## C2H4CdN8O2 (P-1), O vacancy, site 2i at 0.15 0.42 0.7
HSE06 hybrid DFT results
transition level above valence band (+2/0): 1.82 eV
transition level below conduction band (+2/0): 3.03 eV

## BaGa2As2 (P21/c), Te on As's site, site 4e at 0.24 0.68 0.05
DD-RSH-CAM results
remark: further charges may be stable
transition level above valence band (+1/-1): 1.62 eV
transition level below conduction band (+1/-1): 0.09 eV

## tetragonal Zr3GeO8 (I-42m), aluminum dopant on a germanium site
HSE06 hybrid DFT results
transition level above valence band (+1/-1): 1.03 eV
transition level below conduction band (+1/-1): 4.69 eV

## tetragonal In2CdGeAs4 (I-42m), interstitial hydrogen atom
r²SCAN+rVV10 with HSE06 band edges results
transition level above valence band (+1/0): 0.46 eV
transition level below conduction band (+1/0): 0.00 eV

## leiteite (zinc metaarsenite), arsenic on the zinc site
HSE06 hybrid DFT results
transition level above valence band (+1/0): 3.12 eV
transition level below conduction band (+1/0): 1.72 eV
transition level above valence band (0/-1): 3.48 eV
transition level below conduction band (0/-1): 1.36 eV

## tetragonal Bi2Ba4O (I4mm), oxygen on the bismuth site, 2a site at (0, 0, 0.53)
r²SCAN+rVV10 with HSE06 band edges results
transition level above valence band (+1/0): 0.99 eV

## AgIn3P2Se2 (P-4m2), Ag vacancy
DD-RSH-CAM results
transition level above valence band (+1/0): 0.02 eV
transition level below conduction band (+1/0): 1.14 eV
transition level above valence band (0/-1): 0.07 eV
transition level below conduction band (0/-1): 1.09 eV

## chalcopyrite silver gallium diselenide, gallium vacancy
r²SCAN with HSE06 band edges results
transition level above valence band (-2/-3): 1.22 eV
transition level below conduction band (-2/-3): 0.18 eV

## AlHfO glass (atomic ratio Al:Hf:O = 25:12.5:62.5), niobium dopant on an aluminum site, avg. over sites
r2SCAN meta-GGA results
remark: the same calculation in HSE06 failed its lab check; a learned potential made the glass
transition level above valence band (+2/+1): 2.48 eV
transition level above valence band (+1/0): 3.32 eV
transition level above valence band (0/-1): 3.91 eV

## tetragonal ordered InAs0.5P0.5 (P-4m2), magnesium dopant on an indium site
HSE06 hybrid DFT results
transition level above valence band (0/-1): 0.02 eV
transition level below conduction band (0/-1): 0.86 eV

## h-boron nitride (P6_3/mmc), complex formed by a boron vacancy and a carbon dopant on a nitrogen site
HSE06 hybrid DFT results
remark: C_N–v_B can rearrange into a lower defect
transition level above valence band (-1/-2): 3.53 eV
transition level below conduction band (-1/-2): 2.02 eV

## monoclinic Zn2MgTe3 (Cc), lithium dopant on a zinc site, 4a site at (0.0, 0.25, 0.5)
HSE06 hybrid DFT results
transition level above valence band (0/-1): 0.08 eV
transition level below conduction band (0/-1): 2.51 eV

## K2Pb(SO4)2 (R-3m), N on O's site, site 6c at 0 0 0.33
HSE06 hybrid DFT results
transition level above valence band (+2/+1): 1.53 eV
transition level below conduction band (+2/+1): 4.54 eV
transition level above valence band (+1/0): 1.84 eV
transition level below conduction band (+1/0): 4.22 eV
transition level above valence band (0/-1): 2.04 eV
transition level below conduction band (0/-1): 4.02 eV

## tetragonal Li8N2Te (I4_1md), silicon dopant on a nitrogen site
r²SCAN with HSE06 band edges results
remark: further charges may be stable
transition level above valence band (+3/0): 1.07 eV
transition level below conduction band (+3/0): 2.31 eV
transition level above valence band (0/-1): 2.00 eV
transition level below conduction band (0/-1): 1.39 eV

## Bi2GeO5 (Cmc21), interstitial Ge
DD-RSH-CAM results
remark: further charges may be stable
transition level above valence band (+4/+3): 2.97 eV
transition level below conduction band (+4/+3): 1.92 eV
transition level above valence band (+3/0): 3.46 eV
transition level below conduction band (+3/0): 1.43 eV

## ε-bismuth trioxide, magnesium dopant on a bismuth site
HSE06 hybrid DFT results
transition level above valence band (+1/-1): 0.71 eV
transition level below conduction band (+1/-1): 2.56 eV

## cubic Al3SmPb2O8 (Pn-3m), thallium dopant on a lead site
r²SCAN with HSE06 band edges results
remark: further charges may be stable; The perfect crystal gains by a distortion that a defect or a carrier set off in another calculation, so it is probably unstable at 0 K, and these numbers are for the undistorted form; 4f levels left out
transition level above valence band (+1/-1): 1.27 eV
transition level below conduction band (+1/-1): 2.80 eV

## half-Heusler ScPdSb (F-43m), N on Sb's site
r²SCAN with HSE06 band edges results
remark: further charges may be stable
transition level above valence band (-1/-2): 0.22 eV
transition level below conduction band (-1/-2): 0.25 eV

## NaSiO glass (atomic ratio Na:Si:O = 22.2:22.2:55.6), cerium dopant on a silicon site, avg. over sites
HSE06 hybrid DFT results
remark: this method failed its lab check; a learned potential made the glass; HSE06 spreads holes too much in silica
transition level above valence band (0/-1): 3.15 eV
transition level below conduction band (0/-1): 2.10 eV

## α-quartz SiO2 (P3221), C on Si's site
HSE06 hybrid DFT results
remark: some electrons of C_Si(-2) may be the host's own; the host may rearrange around C_Si(-2)
transition level above valence band (0/-2): 7.62 eV
transition level below conduction band (0/-2): 0.16 eV

## triclinic ordered Hf0.25Ti0.75O2 (P-1), nitrogen dopant on an oxygen site, Wyckoff position 2i (0.04, 0.04, 0.38)
r²SCAN with HSE06 band edges results
remark: further charges may be stable
transition level above valence band (+3/-1): 1.57 eV
transition level below conduction band (+3/-1): 2.49 eV

## calcite-type indium(III) borate, carbon dopant on an oxygen site
HSE06 hybrid DFT results
remark: further charges may be stable
transition level above valence band (+4/+2): 1.30 eV
transition level below conduction band (+4/+2): 3.40 eV
transition level above valence band (+2/+1): 2.32 eV
transition level below conduction band (+2/+1): 2.38 eV
transition level above valence band (+1/0): 2.68 eV
transition level below conduction band (+1/0): 2.02 eV

## monoclinic Ga2Pr4O9 (P2_1/c), silicon dopant on a gallium site, 4e Wyckoff site, (x, y, z) = (0.28, 0.69, 0.87)
HSE06 hybrid DFT results
remark: 4f levels left out
transition level above valence band (+1/-1): 4.41 eV
transition level below conduction band (+1/-1): 0.74 eV

## α-Al2O3 (R-3c), N on O's site next to a vacancy of Al
PBE0 results
remark: N_O–v_Al(-4) may not be converged; N_O–v_Al can rearrange into a lower defect
transition level above valence band (-3/-4): 4.73 eV

## MgGeAs2 (I-42d), Ge on As's site
r²SCAN with HSE06 band edges results
transition level above valence band (0/-1): 0.63 eV
transition level below conduction band (0/-1): 0.88 eV

## Na2Se3 (Pnma), P on Se's site, site 4c at 0.38 0.25 0.2
DD-RSH-CAM results
transition level above valence band (+1/0): 0.31 eV
transition level below conduction band (+1/0): 1.49 eV
transition level above valence band (0/-1): 1.61 eV
transition level below conduction band (0/-1): 0.19 eV

## ordered Hf0.5Zr0.5O2 (Pc), complex formed by a scandium dopant on a hafnium site and a lanthanum dopant on a hafnium site, long-range-ordered alloy
PBE0 results
remark: the host may rearrange around La_Hf–Sc_Hf(+2); the host may rearrange around La_Hf–Sc_Hf(+1)
transition level above valence band (+2/+1): 0.83 eV

## tetragonal Al2CS (I-42d), nitrogen dopant on a sulfur site
r²SCAN with HSE06 band edges results
remark: further charges may be stable
transition level above valence band (0/-1): 0.56 eV
transition level below conduction band (0/-1): 1.97 eV

## MgSiAsP (I212121), interstitial H
HSE06 hybrid DFT results
transition level above valence band (+1/-1): 1.38 eV
transition level below conduction band (+1/-1): 0.51 eV

## monoclinic trizinc diarsenate (P2_1/c), interstitial hydrogen atom
DD-RSH-CAM results
remark: further charges may be stable
transition level above valence band (+1/-1): 5.79 eV
transition level below conduction band (+1/-1): 0.94 eV

## InGaO3 (R-3), interstitial Ga
HSE06 hybrid DFT results
remark: further charges may be stable
transition level above valence band (+3/+2): 3.27 eV
transition level below conduction band (+3/+2): 0.15 eV
transition level above valence band (+2/+1): 3.35 eV
transition level below conduction band (+2/+1): 0.07 eV
transition level above valence band (+1/0): 3.40 eV
transition level below conduction band (+1/0): 0.02 eV

## hexagonal calcium monophosphide (P-62m), oxygen dopant on a phosphorus site, Wyckoff position 4h (1/3, 2/3, 0.2)
r²SCAN with HSE06 band edges results
transition level above valence band (0/-1): 0.05 eV
transition level below conduction band (0/-1): 0.95 eV